CeCuOTe [P4/nmm], (1 0 0) surface, t_film = 6.0 Å; PBEsol+SOC; magnetic moment 0.24 Bohr magnetons per atom
Al3C3Er [P6_3/mmc]; DFT-HSE06 (remark: 4f levels left out); calculated lowest direct bandgap 1.81 eV
In2La12Ru3 [I4/mmm]; DFT-r2SCAN; shortest La–Ru bond length 2.97 Å; shortest La–In bond length 3.28 Å
CoNiRu [C2/m], (1 0 0) surface, t_film = 15.7 Å; SOGGA; near-Fermi-level density of states (DOS, window half-width ≈ 0.2 eV) 1.513 states/eV per atom; spin polarisation of the electronic states near the Fermi level -7.03 %; maximum local spin moment 1.531 Bohr magnetons
CaF6Mn [R-3]; HISS; minimum optical phonon frequency ω_min at the Γ point (imaginary modes negative) 53.80 cm^-1
HfO6Sr2Zr [Fm-3m]; DFT-r2SCAN; energy above the convex hull 45 meV/atom; cohesive energy per atom 6.85 eV per atom; density 6.36 g/cm³; energy of formation including the spin-orbit interaction -3.577 eV per atom
CCoZr [P-62m], (10-10) surface, t_film = 20.6 Å; DFT-r2SCAN; magnetic moment 0.37 Bohr magnetons per atom
Co3Cr4O24P6 [P-1]; r²SCAN+U; single-crystal elastic constant C24 7.7 GPa; single-crystal elastic constant C25 -8.2 GPa; single-crystal elastic constant C26 -7.0 GPa; single-crystal elastic constant C34 -4.7 GPa; single-crystal elastic constant C35 -7.2 GPa; single-crystal elastic constant C36 -7.1 GPa
Li2Nb2S3Se [P3m1]; DFT-r2SCAN; mean net atomic charge of Li from Bader analysis 0.89 e; mean net atomic charge of Nb from Bader analysis 1.47 e; mean net atomic charge of Se from Bader analysis -1.08 e; mean net atomic charge of S from Bader analysis -1.22 e
Zr5Si3 on AlAs(001); DFT-r2SCAN; interfacial energy 0.589 J/m²
I6O18PtRb2 [R-3]; DFT-r2SCAN; ΔE(VB1–VB2) 0.00 eV
Ba5Ga6O14 [Cmc21]; r²SCAN shifted to the HSE06 gap; index of refraction for a-polarized light (589 nm) 1.84; RI at 589 nm (along b) 1.82; index of refraction for c-polarized light (589 nm) 1.84